Simulation summary

compound & symmetry & theory & result \\
\hline
BiSm$_3$Rb$_4$S$_8$ & R$\bar{3}$m, no. 166 & r2SCAN+rVV10 shifted to the HSE06 gap & n$_o$(589 nm) 2.46; refractive index at 589 nm for light polarized along c 2.28 \\
K4IrO4 & C2/m & r2SCAN shifted to the HSE06 gap & refractive index for 589 nm light polarised at an angle of 29° to the a-axis 1.69; index of refraction at 589 nm along a principal axis tilted 23° from b 2.04; n at 589 nm along the indicatrix axis 49° from the crystallographic c axis 2.04 \\
PuCa$_2$NaBr$_8$ & P2/m, no. 10 & r2SCAN+rVV10 shifted to the HSE06 gap & n at 589 nm along the indicatrix axis 37° from the crystallographic c axis 1.74; refractive index for 589 nm light polarised at an angle of 37° to the a-axis 1.74; RI at 589 nm (along b) 1.77 \\
CsHF$_3$ & P2$_1$/c, no. 14 & r2SCAN shifted to the HSE06 gap & n at 589 nm along the indicatrix axis 55° from the crystallographic c axis 1.37; refractive index for 589 nm light polarised at an angle of 34° to the a-axis 1.55; RI at 589 nm (along b) 1.71 \\
Nb$_5$EuK$_2$O$_{15}$ & Pbam, no. 55 & r2SCAN shifted to the HSE06 gap & a-axis refractive index at 589 nm 2.19; RI at 589 nm (along b) 2.17; refractive index at 589 nm for light polarized along c 2.22 \\
DySBr & Pmmn, no. 59 & r2SCAN+rVV10 shifted to the HSE06 gap & a-axis refractive index at 589 nm 2.22; RI at 589 nm (along b) 2.27; refractive index at 589 nm for light polarized along c 2.12 \\
C$_9$H$_{11}$NO$_5$S & P2$_1$, no. 4 & r2SCAN+rVV10 shifted to the HSE06 gap & RI at 589 nm (along b) 1.65; refractive index at 589 nm nearly parallel to a* 1.71; n at 589 nm along the indicatrix axis 9° from the crystallographic c axis 1.78 \\
Na$_2$K$_2$IO$_6$ & C2/m, no. 12 & r2SCAN shifted to the HSE06 gap & refractive index for 589 nm light polarised at an angle of 44° to the a-axis 1.45; RI at 589 nm (along b) 0.95; n at 589 nm along the indicatrix axis 22° from the crystallographic c axis 1.72 \\